DFT results

- TlNi2Te3 (space group P-3m1): PBEsol+DMFT at 600 K with a fixed double counting magnetic-ion share of the DMFT DOS at the gap edge where that share is smaller (0 if gapless or if a wide band sets the gap) 0.00 %, electronic heat capacity coefficient by DMFT 4.8 mJ/(mol K²)
- Sc10Ti13N27 (space group C2/m), double counting: fixed, bands: r2scan, kelvin: 600: r2SCAN+DMFT at 600 K with a fixed double counting magnetic-ion share of the DMFT DOS at the gap edge where that share is smaller (0 if gapless or if a wide band sets the gap) 0.00 %, electronic heat capacity coefficient by DMFT 10 mJ/(mol K²)